Calculated properties

crystal  space group  functional  remark  result
Mg2TaIr2  I4/mmm  DFT-r2SCAN  -  total spin moment 0.00 μB/formula unit
SrHgCd2GeS6  Cc  DFT-HSE06  -  net magnetic moment per formula unit 0.00 μB
Ni21Ga2B6  Fm-3m  DFT-r2SCAN  the magnetic order is undecided  net moment 1.98 μB/formula unit
Li2Ni5H3  I4/mmm  DFT-r2SCAN  -  total magnetic moment per formula unit 0.00 μB